Simulation summary

[DFT (r2SCAN)] Cr4Ga17Pt (No. 216): calculated E_g = 0.00 eV
[DFT (r2SCAN)] Sr3Pt2Ga4 (C2/m): ρλ figure of merit along the worst transport axis = 47.4 ×10⁻¹⁶ Ω m²
[r2SCAN+rVV10] B2 TiTc(100) on a SiO2(001) [I-42d] substrate: minimum interfacial distance = 2.00 Å, interface dipole Δ = -2.88 eV
[r2SCAN+rVV10] In2SbTe5 (No. 139): density ρ = 6.70 g/cm^3, formation energy ΔE_cp relative to the most competing phases = 119 meV per atom, atomisation energy per atom = 2.76 eV/atom, total DOS at the Fermi energy = 0.37 per eV per atom
[r2SCAN+rVV10] CsRbK2Cl4 (P2/m), neutral Cs vacancy, 32-atom cell, from the pure elements (remark: doubtful: it includes the strain energy of another functional's geometry): formation enthalpy = 5.86 eV
[DFT (r2SCAN)] La2RhIr3Sn4 (P-4m2): occupation n_5d per La atom = 2.0, band center ε_5d − E_F of occupied La states = -2.46 eV, occupation n_4f per La atom = 0.2, band center ε_4f − E_F of occupied La states = -1.67 eV, occupation n_4d per Rh atom = 8.4, band center ε_4d − E_F of occupied Rh states = -2.43 eV
[DFT (PBEsol)] As4Sn3 (No. 215), under 2 GPa (remark: without LO-TO splitting): highest phonon wavenumber at q = 0 (without LO–TO splitting) = 227 cm^-1
[r2SCAN with HSE06 band edges] Cu2Sb–Si(100) interface (remark: this method failed its lab check): n-type Schottky barrier height = 0.43 eV, p-type Schottky barrier height = 0.69 eV